| compound | symmetry | case | functional | remark | result | measured |
|---|---|---|---|---|---|---|
| Gd₅Rh₃ | P6₃/mcm, No. 193 | - | r2SCAN | - | plasma frequency 2.43 eV; rms Fermi velocity 3.02 ×10⁵ m/s; resistivity times mean free path 27.4 ×10⁻¹⁶ Ω m²; lowest plasma frequency 1.96 eV; highest plasma frequency 3.17 eV; resistivity times mean free path along best axis 16.8 ×10⁻¹⁶ Ω m² | - |
| Sc₂V₃Rh | R-3m, No. 166 | - | PBEsol+DMFT | - | largest lasting moment of a d shell in the paramagnet 0.541 μB; largest instantaneous moment of a d shell 2.020 μB; mass enhancement of the quasiparticles 1.319 | - |
| SnS₂(0001)/hexagonal MoTe₂(0001) heterostructure | - | - | r2SCAN+rVV10 with HSE06 band edges | - | valence offset (film less substrate) -1.78 eV; conduction offset (film less substrate) -0.70 eV | - |
| ZnBe3Se3S | Pmn21 | - | r2SCAN+rVV10 | - | formation energy -0.95 eV/atom | - |
| zinc blende CuCl | F-43m, No. 216 | - | r2SCAN+rVV10 | - | shear modulus 8 GPa; Young's modulus 23 GPa | shear modulus = 8.9 GPa, Young's modulus = 24.8 GPa |
| Bi4MgTe7 | P-3m1 | - | optB86b-vdW | - | calculated band gap 0.43 eV | - |
| Al–Si–O glass (22.6 at.% Al, 14.5 at.% Si and 62.9 at.% O) | - | - | r2SCAN+rVV10 | a learned potential made the glass | harmonic heat capacity (100 K) 0.245 J/(g K); harmonic heat capacity (150 K) 0.410 J/(g K); harmonic heat capacity (200 K) 0.553 J/(g K); harmonic heat capacity (250 K) 0.671 J/(g K); harmonic heat capacity (300 K) 0.767 J/(g K); harmonic heat capacity (400 K) 0.907 J/(g K) | - |
| Zn3Te2Se | Cc | N on Te's site, site 4a at 0.39 0.25 0.64 | r2SCAN+rVV10 with HSE06 band edges | - | transition level above valence band (0/-1) 0.06 eV; transition level below conduction band (0/-1) 2.17 eV | - |
| Ca₂BN₂Cl | Pnma, No. 62 | at 300 K | r2SCAN | - | frequency below which heat is carried (50%) 78 cm-1; frequency below which heat is carried (90%) 194 cm-1 | - |
| ZrO₂(101) (tetragonal zirconia structure)/Ta(110) interface | - | - | r2SCAN+rVV10 | - | spacing 1.30 Å | - |
| KSc(SO₄)₂ | P-3m1, No. 164 | - | r2SCAN | - | quadrupole coupling size (Sc) 0.187 MHz; highest NQR line (Sc) 0.040 MHz; field gradient Vzz (S) -3.64 ×10²¹ V/m²; field gradient's asymmetry (S) 0.00; quadrupole coupling size (S) 6.11 MHz; highest NQR line (S) 3.05 MHz | - |
| Y₃GeTe₂ | Immm, No. 71 | (100) face, 8.4 Å film | SOGGA | - | calculated band gap 0.00 eV | - |
| Sc₃Au₂Sn | Cmmm, No. 65 | - | r2SCAN | - | colour CIELAB (L*) 72; colour CIELAB (a*) 2; colour CIELAB (b*) -2; colour CIELAB (C*) 3 | - |
| MoN(10-10)/Si(110) interface | - | - | r2SCAN+rVV10 | this method failed a lab check: work of separation | work of separation 3.11 J/m² | - |
| TlEuPS₄ | Pnma, No. 62 | - | r2SCAN+rVV10 | - | energy above hull 0.0 meV/atom; cohesive energy 4.03 eV/atom; density 5.00 g/cm³; formation energy with spin-orbit coupling -1.058 eV/atom | - |
| ordered Mg₀.₅Zn₀.₅Se | R-3m, No. 166 | +2% biaxial strain in the (0001) plane | PET-MAD-S 1.6 (machine-learned potential) | - | energy relative to the unstrained cell 6.955 meV/atom; mean in-plane stress, positive in tension 2.755 GPa | - |
| Bi₅CuS₈ | C2, No. 5 | - | r2SCAN+SOC | The undoped crystal's own electrons and holes change the coefficient by 10 μV/K or more up to 10²⁰ per cm³ at 300 K, up to 10²⁰ at 600 K and up to 10²¹ at 900 K, and the second set's often at heavier doping and lower temperature too. Those values, of which some even have their sign reversed, hang on the overlap, and on giving electrons and holes the same relaxation time. r2SCAN can close a real gap. HSE06 gives these bands a gap of 0.32 eV | undoped conductivity over relaxation time (best conducting, 300 K) 3.5 ×10¹⁸ per Ω m s; undoped conductivity over relaxation time (best conducting, 600 K) 8.6 ×10¹⁸ per Ω m s; undoped conductivity over relaxation time (best conducting, 900 K) 14 ×10¹⁸ per Ω m s; undoped conductivity over relaxation time (second, 300 K) 2.5 ×10¹⁸ per Ω m s; undoped conductivity over relaxation time (second, 600 K) 5.6 ×10¹⁸ per Ω m s; undoped conductivity over relaxation time (second, 900 K) 8.5 ×10¹⁸ per Ω m s | - |
| melilite-type Ca₂MgGe₂O₇ | - | - | r2SCAN | has imaginary modes | electronic permittivity 2.97; refractive index 1.72; birefringence 0.028; reflectance below the gap 0.071; electronic polarisability 15.5 Å³ per formula unit; highest polar longitudinal frequency 874 cm-1 | - |
| CdZnSi₂As₄ | I-4, No. 82 | - | r2SCAN | - | mean electron effective mass 0.11 m_e | - |
| FeRhPt3 | Cmcm | - | r2SCAN | - | magnetisation 0.86 T; spin polarisation at Fermi level 15 % | - |
| Ca₃FeO₆ | R-3, No. 148 | - | r2SCANh | - | formation energy -2.28 eV/atom | - |
| Ti₃Tc₂Ag | P4/mmm, No. 123 | - | r2SCAN | - | mean interband ε2 from 800 to 2500 nm 31 | - |
| Ca6As3P | P21/c | (10-1) surface, ending in 2 Ca over Ca | r2SCAN+rVV10 | - | filled surface states above valence top 0.22 eV; tensile surface stress averaged over directions 0.3 N/m | - |
| La₃Nb on top of amorphous ZrO₂ | - | - | r2SCAN with HSE06 band edges | a learned potential made the glass; doubtful | hole barrier 4.292 eV | - |
| P63/mmc Ti2AlN(0001) on R-3m GaGeTe(0001) | - | - | r2SCAN+rVV10 | - | shortest distance across 2.65 Å; interface dipole 0.657 eV | - |
| LaPdTl | P-62m | - | r2SCAN | - | resistivity rise at 300 K 0.34 % per K; resistivity at 77 K 16 μΩ cm; resistivity of 8nm wire along best of three axes at 300 K 58 μΩ cm; current weighted mean free path at 300 K 3.3 nm; Drude lifetime at 300 K 6.5 fs; electronic thermal conductivity by Wiedemann Franz at 300 K 10 W/(m K) | - |
| PrAuSn | P6₃mc, No. 186 | - | HSE06 | - | undoped carriers of each sign (300 K) 1.7e+20 per cm³; undoped carriers of each sign (600 K) 2.1e+20 per cm³; undoped carriers of each sign (900 K) 2.5e+20 per cm³ | - |
| Tl(NH3)2F | C2/c | - | r2SCAN+rVV10 | - | calculated least direct gap with spin-orbit coupling 3.40 eV | - |
| MgIrSi₂ | Cmcm, No. 63 | - | r2SCAN | - | states at the Fermi level 0.26 per eV per atom | - |
| Ru₃Co₂Al₅ | R-3m, No. 166 | - | PET-OMat-S (machine-learned potential) | without LO-TO splitting | highest zone-center phonon frequency 346 cm-1 | - |
| PdHf₂O₆ | P4₂/mnm, No. 136 | - | r2SCAN | - | net magnetic moment 0.00 μB/atom | - |
| Fe₃Ni₂ | P4/mmm, No. 123 | - | r2SCAN | - | largest atomic moment 2.94 μB; magnetisation 2.01 T; size of the spin polarisation at Fermi level 59 %; lead of parallel spins over the best other order 24 meV per magnetic atom | Fe0.6Ni0.4 (alloy, Fm-3m): ordered moment = 2.44 μB (polycrystal, for Fe, 298 K, disordered, neutron scattering); Fe0.6Ni0.4 (alloy, L1_0, P4/mmm): saturation magnetisation = 1.847 T (film, partially ordered, alternate monolayer deposition) |